When Pd20Te7(01-12)/tetragonal BaTiO3(100) is calculated with r2SCAN+rVV10 with HSE06 band edges (remark: this method failed a lab check: a barrier's change between two metals on one substrate), the Schottky barrier height for electrons is 0.36 eV and the Schottky barrier height for holes is 2.92 eV. We ran r2SCAN+rVV10 with HSE06 band edges on Co(0001) on Y2O3(110) (bixbyite structure) and found that its Schottky barrier height for electrons is 2.33 eV.